r²SCAN+D4 run on monoclinic VO(PO₄)·H₂O in P2₁ finished: volume of the conventional unit cell (Z = 2) = 225.2 Å³